Calculated properties

| Compound | Space group | Theory | 450 nm reflectance [%] | 550 nm reflectance [%] | 633 nm reflectance [%] | 650 nm reflectance [%] |
|---|---|---|---|---|---|---|
| hexagonal strontium platinum germanide SrPtGe | P6̄m2 | r2SCAN meta-GGA | 59 | 62 | 58 | 57 |
| Sc3AlO | Cmcm | r2SCAN meta-GGA | 42 | 42 | 45 | 46 |
| tetragonal calcium rhodium tin antimonide Ca₂Rh₄Sn₃Sb | P4̄m2 | r2SCAN meta-GGA | 41 | 52 | 62 | 63 |
| Sm-type Ho | - | r2SCAN meta-GGA | 54 | 53 | 56 | 56 |
| tetragonal Zr₂AuIn intermetallic | P4/mmm | r2SCAN meta-GGA | 44 | 45 | 47 | 49 |
| tetragonal yttrium magnesium rhodium germanide Y₂MgRh₃Ge₄ | P4̄m2 | r2SCAN meta-GGA | 41 | 42 | 53 | 54 |
| Pd5Au2In | I4/mmm | r2SCAN meta-GGA | 56 | 61 | 63 | 64 |
| orthorhombic palladium titanium silicide Pd₂TiSi | Cmcm | r2SCAN meta-GGA | 53 | 57 | 58 | 58 |
| cubic palladium selenide Pd₅Se₈ | F4̄3m | r2SCAN meta-GGA | 53 | 53 | 57 | 56 |
| HSeF | P1 | r²SCAN+rVV10 | 29 | 35 | 38 | 37 |
| tetragonal neodymium magnesium silicide NdMgSi₂ | I4₁/amd | r2SCAN meta-GGA | 51 | 52 | 52 | 52 |
| tetragonal Sc₄FePt₃ intermetallic | P4/mmm | r2SCAN meta-GGA | 38 | 54 | 60 | 61 |
| orthorhombic calcium platinum germanide CaPtGe₂ | Immm | r2SCAN meta-GGA | 44 | 48 | 50 | 50 |
| trigonal Rh₂PdIn₃ intermetallic | P3̄m1 | r2SCAN meta-GGA | 36 | 43 | 48 | 48 |
| orthorhombic YMg₅Pt intermetallic | Cmcm | r2SCAN meta-GGA | 68 | 71 | 72 | 73 |
| orthorhombic rhodium tin arsenide Rh₄SnAs₃ | Imm2 | r2SCAN meta-GGA | 46 | 51 | 52 | 52 |
| tetragonal Mg₅Au₃ intermetallic | I4/mcm | r2SCAN meta-GGA | 77 | 76 | 79 | 79 |
| Tl2O3 | R-3c | r2SCAN meta-GGA | 21 | 21 | 21 | 21 |
| monoclinic ScTaPt₄ intermetallic | C2/m | r2SCAN meta-GGA | 49 | 49 | 47 | 47 |
| rhombohedral zinc aluminum sulfide Zn₃Al₉S₁₆ | R3m | r2SCAN meta-GGA | 19 | 16 | 14 | 13 |
| orthorhombic La₂Pt intermetallic | Pnma | r2SCAN meta-GGA | 48 | 60 | 62 | 62 |
| La7Ru2Ag2 | Cmmm | r2SCAN meta-GGA | 49 | 53 | 51 | 51 |
| cubic MnNiCuGa intermetallic | F4̄3m | r2SCAN meta-GGA | 44 | 46 | 51 | 52 |
| tetragonal Zr₂Nb₂Au intermetallic | I4/mmm | r2SCAN meta-GGA | 55 | 60 | 63 | 63 |